{"formula": "tetragonal Zn₃Pt₂Rh", "sg": "P4/mmm", "xc": "LDA", "density of states within about 0.2 eV of the Fermi energy [states/eV per atom]": 0.225}
{"formula": "trigonal Ti₂Si₂MoC₅", "sg": "P3m1", "xc": "PBEsol", "density of states within about 0.2 eV of the Fermi energy [states/eV per atom]": 0.399}
{"formula": "Au3Sn", "sg": "Pmmn", "xc": "BEEF-vdW", "density of states within about 0.2 eV of the Fermi energy [states/eV per atom]": 0.251}
{"formula": "orthorhombic Al₂Ru₃Si", "sg": "Cmmm", "case": "+1.5% biaxial strain in the (100) plane", "xc": "r²SCAN", "density of states within about 0.2 eV of the Fermi energy [states/eV per atom]": 0.569, "strain energy [meV/atom]": 7.820, "⟨σ∥⟩ (tension positive) [GPa]": 6.457}